{"compound": "Pt2Sb3", "space_group": "P63/mmc", "method": "SevenNet-0 (machine-learned potential)", "cell volume V [Å³]": 228.7, "number of atoms in the cell": 10, "volume per atom [Å³]": 22.87}
{"compound": "ZrSi2N4", "space_group": "Pm", "method": "GFN1-xTB (tight binding)", "cell volume V [Å³]": 177.2, "number of formula units Z": 2}
{"compound": "LiAgCS3", "space_group": "Cc", "method": "GGA-PBEsol", "cell volume V [Å³]": 429.7, "number of formula units Z": 4, "volume per atom [Å³]": 17.91}
{"compound": "Y2Fe3Si4", "space_group": "Cmcm", "method": "r2SCAN meta-GGA", "cell volume V (36 atoms) [Å³]": 578.2}
{"compound": "RbLiF2", "space_group": "Cmcm", "method": "HSE06 hybrid DFT", "cell volume V [Å³]": 248.7, "number of formula units Z": 4}
{"compound": "Cd3Zn3S5Se", "space_group": "P3m1", "method": "r2SCAN meta-GGA", "cell volume V [Å³]": 275.2, "number of formula units Z": 1, "volume per atom [Å³]": 22.94}
{"compound": "triclinic C6H26As2Mn3N8S6", "space_group": "P-1, no. 2", "method": "r2SCAN+rVV10", "cell volume V [Å³]": 539.1, "number of atoms in the cell": 51}
{"compound": "orthorhombic Ag2AsS3", "space_group": "Imm2, no. 44", "method": "optB88-vdW", "cell volume V (12 atoms) [Å³]": 273.1, "volume per atom [Å³]": 22.76}
{"compound": "orthorhombic CoPdO4", "space_group": "Fdd2, no. 43", "method": "r2SCAN meta-GGA", "cell volume V (Z = 8) [Å³]": 452.2, "volume per atom [Å³]": 9.420}
{"compound": "gamma-CuI", "method": "GGA-PBEsol", "cell volume V (8 atoms) [Å³]": 210.0}
{"compound": "MgTiRhPt", "space_group": "F-43m", "method": "r2SCAN meta-GGA", "cell volume V [Å³]": 240.5, "number of atoms in the cell": 16, "volume per atom [Å³]": 15.03}
{"compound": "CsAuSe2O8", "space_group": "P-1", "method": "GGA-PBEsol", "cell volume V [Å³]": 214.2, "number of formula units Z": 1}